Computed values

Within PET-OMAD-S (machine-learned potential), gallium nitride (GaN) (space group P6_3/mmc) is found to have a conventional cell volume (Z = 2) of 38.55 Å³. indium(I) sulfide (In2S) (space group R-3m) was studied in DFT (PBEsol), where its cell volume V (hexagonal axes, 18 atoms) equals 434.7 Å³. Within MACE-MPA-0 (machine-learned potential), Ti2V4W3 (space group P-3m1) is found to have a unit-cell volume (9 atoms) of 135.0 Å³. Cl2H3Rb5 (space group C2/m) was studied in DFT (PBEsol), where its volume of the conventional unit cell (Z = 2) equals 595.4 Å³ and its volume per atom equals 29.77 Å³. Al2AsIn2Sb3 (space group Pmm2) was studied in r2SCAN meta-GGA, where its unit cell volume equals 243.5 Å³ and its number of formula units Z equals 1. Hf2S8SnTa (space group P3m1) was studied in r2SCAN+rVV10, where its volume of the unit cell equals 261.3 Å³ and its number of formula units Z equals 1. Within MACE-MPA-0 (machine-learned potential), Ag2SeSrTe (space group P3m1) is found to have a volume of the conventional unit cell of 137.9 Å³ and a number of atoms in the cell of 5. Within PET-MAD-S 1.6 (machine-learned potential), AlMo2Ti (space group Ama2) is found to have a unit cell volume (Z = 4) of 246.9 Å³ and a volume per atom of 15.43 Å³.